Computed values

Q: What does DFT (r2SCAN) give for Ba2Mg6Ag3 [P-62m]?
A: The distance to the convex hull is 87 meV atom⁻¹, the cohesive energy (E_coh) is 2.19 eV per atom, the total DOS at the Fermi energy is 0.62 per eV per atom, the Sommerfeld constant without mass enhancement is 15.9 mJ/(mol K²) and the mass per unit volume is 4.03 g/cm3.